Simulation summary

Zr3Co3In (Cmcm)
functional: linear response in r²SCAN
total EPC strength: 0.42

HoRuSi2 (#11)
functional: linear response in r²SCAN
total EPC strength: 0.45

Hf6TaN8 (#225)
functional: linear response in r²SCAN
total EPC strength: 0.89